{"compound": "Ti₄Mg₄C₃O₅", "space_group": "R-3m", "method": "r²SCAN", "volume of the unit cell (hexagonal axes, 48 atoms) [Å³]": 469.0}
{"compound": "Pt₆Pd₃Mg", "space_group": "P2₁/m", "method": "r²SCAN", "unit cell volume (Z = 2) [Å³]": 302.6, "volume per atom [Å³]": 15.13}
{"compound": "Cs2ZnGe3S8", "space_group": "P21/c", "method": "revTPSS", "volume of the unit cell [Å³]": 1680, "number of atoms in the cell": 56}
{"compound": "MoV₂O₈", "space_group": "Cmm2", "method": "r²SCAN", "cell volume V [Å³]": 286.0, "number of atoms in the cell": 22}
{"compound": "FeB-type HfSi", "method": "PBE0", "volume of the conventional unit cell (Z = 4) [Å³]": 135.6, "volume per atom [Å³]": 16.95}
{"compound": "Al₂Co₄ScLu", "space_group": "P4/mmm", "method": "r²SCAN", "volume of the conventional unit cell (Z = 1) [Å³]": 111.1}
{"compound": "MgPO₃F", "space_group": "R-3", "method": "r2SCAN+rVV10", "volume of the conventional unit cell (hexagonal axes, Z = 6) [Å³]": 423.4}
{"compound": "hexagonal Pd₂Si", "method": "PBEsol", "unit-cell volume (9 atoms) [Å³]": 124.8}
{"compound": "MgBeGeTe₄", "space_group": "I-4", "method": "r2SCAN0", "volume of the conventional unit cell (14 atoms) [Å³]": 421.9, "volume per atom [Å³]": 30.13}
{"compound": "CoPrSi₃", "space_group": "I4mm", "method": "PBE", "volume of the conventional unit cell (Z = 2) [Å³]": 166.5, "volume per atom [Å³]": 16.65}
{"compound": "MgCoRuSn", "space_group": "F-43m", "method": "r²SCAN", "unit cell volume [Å³]": 240.6, "number of atoms in the cell": 16}
{"compound": "TaW3N4", "space_group": "Amm2", "method": "PBE", "unit cell volume (16 atoms) [Å³]": 168.2, "volume per atom [Å³]": 10.51}
{"compound": "AlSbO₄", "space_group": "P3₁21", "method": "MACE-MPA-0+D3(BJ) (machine-learned potential)", "conventional cell volume (Z = 3) [Å³]": 266.8}
{"compound": "Mg₂Ba₂As₂O", "space_group": "I4/mmm", "method": "HSE06", "volume of the conventional unit cell [Å³]": 331.2, "number of atoms in the cell": 14}
{"compound": "AgNiCo₈", "space_group": "P3m1", "method": "PET-OMat-S (machine-learned potential)", "volume of the conventional unit cell [Å³]": 115.9, "number of atoms in the cell": 10}
{"compound": "WHfK₂F₁₂", "space_group": "Cmmm", "method": "LDA", "conventional cell volume (Z = 2) [Å³]": 502.1, "volume per atom [Å³]": 15.69}
{"compound": "BeMgSiO₄", "space_group": "Pnma", "method": "r²SCAN", "unit cell volume [Å³]": 276.1, "number of formula units Z": 4}
{"compound": "infinite-layer FeCaO₂", "space_group": "P4/mmm", "method": "PET-OMat-S (machine-learned potential)", "unit cell volume [Å³]": 49.81, "number of atoms in the cell": 4, "volume per atom [Å³]": 12.45}
{"compound": "Ga₄S₃Te₃", "space_group": "Cm", "method": "PBE+D3(BJ)", "unit cell volume [Å³]": 455.6, "number of formula units Z": 2}
{"compound": "W₂Cl₇", "space_group": "P4₂/mmc", "method": "r2SCAN+U+rVV10", "volume of the unit cell [Å³]": 490.5, "number of formula units Z": 2}
{"compound": "C₁₄H₁₈Au₂Cl₄N₂", "space_group": "C2/m", "method": "r2SCAN+D3(BJ)", "cell volume (Z = 2) [Å³]": 880.6}
{"compound": "NbNaOCl₄", "space_group": "C2", "method": "r2SCAN+rVV10", "unit-cell volume [Å³]": 316.7, "number of formula units Z": 2, "volume per atom [Å³]": 22.62}
{"compound": "Cu₂Zn", "space_group": "I4/mmm", "method": "PBE", "unit cell volume (Z = 2) [Å³]": 76.50}
{"compound": "FeTlF₃", "space_group": "Cmmm", "method": "r2SCAN+U", "cell volume V [Å³]": 146.2, "number of formula units Z": 2}
{"compound": "CuNiPt₂", "space_group": "P-6m2", "method": "PBE", "unit cell volume [Å³]": 55.43, "number of formula units Z": 1, "volume per atom [Å³]": 13.86}
{"compound": "Ru₂LaB₂", "space_group": "Fddd", "method": "r²SCAN", "volume of the unit cell [Å³]": 604.8, "number of atoms in the cell": 40}
{"compound": "Zn₂SeTe", "space_group": "R-3m", "method": "PET-OMAD-S (machine-learned potential)", "cell volume V (hexagonal axes) [Å³]": 245.3, "number of formula units Z": 3, "volume per atom [Å³]": 20.45}
{"compound": "SnSi₅Ge₆", "space_group": "C2", "method": "AM05", "unit-cell volume (24 atoms) [Å³]": 541.4, "volume per atom [Å³]": 22.56}
{"compound": "Ag3Sb", "space_group": "P-6m2", "method": "PBEsol", "volume of the conventional unit cell (Z = 1) [Å³]": 76.84}
{"compound": "Au2CuIn", "space_group": "P3m1", "method": "PBEsol", "unit-cell volume (12 atoms) [Å³]": 207.5}
{"compound": "Ni₈Mo", "space_group": "I4/mmm", "method": "PBEsol", "volume of the conventional unit cell (18 atoms) [Å³]": 194.7}
{"compound": "Zn₂Pt₃Tb", "space_group": "P6₃/mmc", "method": "r²SCAN", "volume of the unit cell [Å³]": 203.2, "number of atoms in the cell": 12}